Formula, Symmetry, System, Functional, Remark, Result, measured
Mg4W3O12(O2), C2/c, -, r²SCAN+U, -, crystallographic density D_x 6.17 g/cm^3; decomposition energy (negative if stable) 88 meV atom⁻¹, -
Sr2AgF7, P21/c, -, r²SCAN, -, crystallographic density D_x 4.86 g/cm^3; decomposition energy (negative if stable) 22 meV atom⁻¹; cohesive energy E_c 4.27 eV atom⁻¹, -
Tl2Pd3(P2O7)2, #74, -, r²SCAN, -, crystallographic density D_x 5.05 g/cm^3, -
Cu2GeTe3 (copper germanium telluride), #44, -, r²SCAN, -, crystallographic density D_x 5.96 g/cm^3; decomposition energy (negative if stable) 12 meV atom⁻¹; Fermi-level density of states 0.16 per eV per atom, "Cu2GeTe3 (ZnS type): density = 6.14 g/cm³ (directly measured, not X-ray)"
ZrNbFe, #123, superlattice with a 1 + 1 repeat, GGA-PBEsol, -, crystallographic density D_x 8.176 g/cm^3; average nearest-neighbor distance 2.678 Å; a 3.119 Å; lattice constant c 10.02 Å; average distance from Nb to its 14 nearest neighbors 2.958 Å; average distance from Zr to its 14 nearest neighbors 2.979 Å, -
K5Pb3CuI12, P1, -, HSEsol, -, crystallographic density D_x 4.10 g/cm^3; decomposition energy (negative if stable) 32 meV atom⁻¹, -
SiZrTi2O8, #89, -, r²SCAN, -, crystallographic density D_x 4.955 g/cm^3; average nearest-neighbor distance 1.917 Å; a 4.901 Å; lattice constant c 4.786 Å; average of the 8 shortest interatomic distances from the Si site 2.027 Å, -
CuZn8Ta15N32, C2, -, r²SCAN, -, crystallographic density D_x 9.39 g/cm^3; decomposition energy (negative if stable) 110 meV atom⁻¹; cohesive energy E_c 6.00 eV atom⁻¹, -
Au5Cu, #189, -, r²SCAN, -, crystallographic density D_x 17.38 g/cm^3; average nearest-neighbor distance 2.820 Å; a 4.937 Å; lattice constant c 4.744 Å; average of the 12 shortest interatomic distances from the Cu site 2.859 Å, -
ZrNiSiP, #129, -, r²SCAN, -, crystallographic density D_x 5.90 g/cm^3, -
a-Ta22.2Ti7.4O70.4, -, -, r²SCAN+rVV10, a learned potential made the glass, mass density ρ_m 6.88 g/cm^3, -
rock-salt ZnO, Fm-3m, +1.5% uniaxial strain along [001], r²SCAN, -, crystallographic density D_x 6.874 g/cm^3; average nearest-neighbor distance 2.128 Å; shortest bond length from O to its first coordination sphere 2.128 Å; maximum distance from O to its first-shell neighbors 2.171 Å; mean transverse strain ε_trans -0.540 %, "unstrained ZnO (rock salt, Fm-3m): density = 6.91 g/cm³"
"cobalt-hafnium-boron metallic glass (80 at.% Co, 7 at.% Hf and 13 at.% B)", -, -, r²SCAN, a learned potential made the glass, mass density ρ_m 9.37 g/cm^3, -
a-Hf35.2Si3.1O32.1N29.6, -, -, r²SCAN+rVV10, a learned potential made the glass, dens. 9.719 g/cm^3; elastic modulus (E) 173.241 GPa; average cation coordination number 5.910; mean bond length ⟨d⟩ 2.122 Å; formation energy -2.674 eV atom⁻¹, -
Ti2AsF, I4/mmm, -, r²SCAN+rVV10, -, crystallographic density D_x 5.70 g/cm^3; decomposition energy (negative if stable) 312 meV atom⁻¹; cohesive energy E_c 5.04 eV atom⁻¹; Fermi-level density of states 0.55 per eV per atom, -
BaTi2As2O, #123, -, r²SCAN, -, crystallographic density D_x 5.48 g/cm^3; decomposition energy (negative if stable) -36 meV atom⁻¹; cohesive energy E_c 5.14 eV atom⁻¹; Fermi-level density of states 0.12 per eV per atom, -
NaBa3RhO6, #167, -, r²SCAN, -, crystallographic density D_x 6.00 g/cm^3, -
a-Al14.4P8.9Si7.9Ti3.1O65.8, -, -, r²SCAN+rVV10, a learned potential made the glass, dens. 2.552 g/cm^3; elastic modulus (E) 77.528 GPa; average cation coordination number 4.149; mean bond length ⟨d⟩ 1.688 Å; formation energy -2.922 eV atom⁻¹, -
TaTiNbW4Cr, R-3m, R-3m order with 0% unlike pairs, r²SCAN, -, crystallographic density D_x 14.52 g/cm^3; average nearest-neighbor distance 2.653 Å; a 4.490 Å; lattice constant c 43.58 Å, -
Co2HfSi, #194, -, r²SCAN, -, crystallographic density D_x 10.04 g/cm^3; decomposition energy (negative if stable) 137 meV atom⁻¹; cohesive energy E_c 5.62 eV atom⁻¹; Fermi-level density of states 0.71 per eV per atom, -
ZnAlAsSe, R3m, -, r²SCAN+rVV10, -, crystallographic density D_x 4.54 g/cm^3; decomposition energy (negative if stable) 0 meV atom⁻¹; cohesive energy E_c 3.51 eV atom⁻¹, -
NdCu2Al, #194, -, r²SCAN, -, crystallographic density D_x 6.54 g/cm^3; decomposition energy (negative if stable) 24 meV atom⁻¹; Fermi-level density of states 0.77 per eV per atom, -
a-Zn22.9Ga10.5Al7.5Zr3.1O56, -, -, r²SCAN+rVV10, a learned potential made the glass, mass density ρ_m 4.94 g/cm^3, -
VPtAl, #194, -, r²SCAN, -, crystallographic density D_x 10.29 g/cm^3; decomposition energy (negative if stable) 39 meV atom⁻¹; cohesive energy E_c 5.42 eV atom⁻¹; Fermi-level density of states 0.79 per eV per atom, -